[r²SCAN + spin-orbit coupling] tetragonal BaO2 in I4/mmm, holes: Seebeck coefficient at 600 K and a carrier concentration of 1e+18 cm⁻³ = 848 μV/K, Seebeck coefficient at 600 K and a carrier concentration of 1e+19 cm⁻³ = 650 μV/K, Seebeck coefficient at 600 K and a carrier concentration of 1e+20 cm⁻³ = 452 μV/K, Seebeck coefficient at 600 K and a carrier concentration of 1e+21 cm⁻³ = 263 μV/K
[r2SCAN] TaMoAuAl5 in Pmm2: a = 3.723 Å, cell length b = 3.810 Å, c-axis length = 8.755 Å, ρ_calc = 8.140 g/cm³, mean nearest-neighbour distance = 2.668 Å, minimum first-shell distance around Al = 2.664 Å
[strained cells' stresses (r²SCAN)] LaIrO3 in Pnma: AMSET input longitudinal modulus = 275 GPa
[PET-MAD-S 1.6 (machine-learned potential)] YNaSTe in R3m (remark: without LO-TO splitting): highest-frequency Γ mode without LO–TO splitting = 257 cm-1